- LiSr2MnH6 (P-3m1): r²SCAN+rVV10 ρ 3.90 g/cm³, signed distance to the hull of all other phases (positive above) 26 meV per atom, E_coh 2.81 eV per atom